Calculated properties

ordered Mg0.5Cd0.5Te (P3m1, No. 156) / DFT (PBEsol) / S at 298.15 K 86.92 J/(mol K)
B1 IRb / DFT (PBEsol) / αV/3 (300 K) 41.54 ppm/K / heat-capacity-weighted average of the mode Grüneisen parameters at room temperature 1.622 / CP(T = 300 K) 52.54 J/(mol K) / S at 298.15 K 118.24 J/(mol K); vs measured: linear thermal expansion coefficient = 39.7 10⁻⁶/K (NaCl structure, 298 K, X-ray camera), Grüneisen parameter = 1.51 (NaCl structure, 298 K, thermal expansion data), heat capacity = 51.81 J/(mol K) (298 K), standard entropy = 118 J/(mol K) (cubic, 298 K)
Zr8MoTc (P4/m) / PBEsol, quasi-harmonic to first order, at constant pressure / Cp at room temperature (PBEsol) 250 J/(mol K)
CoFe4O8Zn (F-43m, No. 216), element: Fe / PET-OMat, harmonic, at constant volume, on a structure that the potential relaxed and DFT didn't / lattice specific heat Cv at 298 K (harmonic phonons, ML potential) 274 J/(mol K)
In4Pt5Sc2 (P3m1, No. 156) / PBEsol, quasi-harmonic to first order, at constant pressure / Cp at room temperature (PBEsol) 277 J/(mol K)
Na4CoO4 (P-421c) / a learned potential, harmonic, at constant volume, on a structure that the potential relaxed and DFT didn't / lattice specific heat Cv at 298 K (harmonic phonons, ML potential) 187.2 J/(mol K)
AlP (P42/mnm, No. 136) / PBEsol, quasi-harmonic to first order, at constant pressure / Cp at room temperature (PBEsol) 41.6 J/(mol K); vs measured: AlP (F-43m): heat capacity = 42 J/(mol K) (298 K)
CaAl2Si2-type As2BaMg2 / DFT (PBEsol) / frequency of the lowest Γ-point optical mode (negative values denote imaginary frequencies) 91.48 1/cm / αV/3 (300 K) 12.74 ppm/K / α⊥c(300 K) 11.63 ppm/K / linear thermal expansion coefficient parallel to the c axis at room temperature 14.97 ppm/K / heat-capacity-weighted average of the mode Grüneisen parameters at room temperature 1.268 / CP(T = 300 K) 119.30 J/(mol K)
zinc blende HgS / DFT (PBEsol) / αV/3 (300 K) 2.555 ppm/K / heat-capacity-weighted average of the mode Grüneisen parameters at room temperature 0.302 / CP(T = 300 K) 47.00 J/(mol K) / S at 298.15 K 87.68 J/(mol K); vs measured: linear thermal expansion coefficient = 7.7 10⁻⁶/K (zincblende, 300 K), heat capacity = 48.8 J/(mol K) (sphalerite, 300 K), standard entropy = 84.1 J/(mol K) (black, 298 K)
zinc-blende MgSe (F-43m) / DFT (PBEsol) / αV/3 (300 K) 4.792 ppm/K / heat-capacity-weighted average of the mode Grüneisen parameters at room temperature 0.474 / CP(T = 300 K) 46.06 J/(mol K) / S at 298.15 K 66.18 J/(mol K); vs measured: MgSe (rock salt, Fm-3m): heat capacity = 47.98 J/(mol K) (298 K), standard entropy = 62.76 J/(mol K) (298 K)
Bi10In13K4 (I-43m, No. 217), element: K / PBEsol, harmonic, at constant volume / PBEsol harmonic phonon heat capacity CV at 298 K 662 J/(mol K)
B1 BaTe / DFT (PBEsol) / αV/3 (300 K) 14.80 ppm/K / heat-capacity-weighted average of the mode Grüneisen parameters at room temperature 1.466 / CP(T = 300 K) 50.18 J/(mol K) / S at 298.15 K 100.22 J/(mol K); vs measured: standard entropy = 99.6 J/(mol K) (298 K)
Cs2LiLuBr6 (Fm-3m) / PBEsol, harmonic / vibrational entropy at 298 K (PBEsol) 512 J/(mol K) / PBEsol-calculated frequency of the lowest-lying cell-doubling phonon (negative for an unstable mode) 23 1/cm / PBEsol wavenumber of the highest mode at q = 0 with no LO-TO correction 205 1/cm / centroid of the PBEsol phonon density of states 90 1/cm / phonon zero-point energy (ZPE) with the PBEsol functional 16.8 meV per atom / top-to-bottom frequency ratio of the lowest-lying gap in the PBEsol phonon spectrum (1 when there is no gap) 1.12
GeIr2Se3 (P21, No. 4), element: Ge / a learned potential, harmonic, on a structure that the potential relaxed and DFT didn't / upper edge divided by lower edge of the lowest-frequency gap in the phonon spectrum computed with a machine-learning force field (1 without a gap) 1.08 / zero-point energy from a machine-learned potential 36.5 meV per atom / harmonic lattice entropy at 298 K from ML force field phonons 173.4 J/(mol K) / Ge-projected average phonon frequency ⟨ω⟩ (ML potential) 222 1/cm / rms displacement of Ge along one axis at 298 K from a machine-learned potential 0.060 angstrom
B4Ir5Tm2 (Fmmm, No. 69) / r2SCAN, quasi-harmonic to first order, at constant pressure, with the electrons' part, if any / r2SCAN isobaric heat capacity at room temperature 234 J/(mol K)
BaMg3In2 (P6/mmm), element: Ba / PET-MAD, harmonic (on a structure that the potential relaxed and DFT didn't) / upper edge divided by lower edge of the lowest-frequency gap in the phonon spectrum computed with a machine-learning force field (1 without a gap) 1.11 / zero-point energy from a machine-learned potential 23.4 meV per atom / harmonic lattice entropy at 298 K from ML force field phonons 249.6 J/(mol K) / lattice specific heat Cv at 298 K (harmonic phonons, ML potential) 144.0 J/(mol K) / Ba-projected average phonon frequency ⟨ω⟩ (ML potential) 75 1/cm / rms displacement of Ba along one axis at 298 K from a machine-learned potential 0.127 angstrom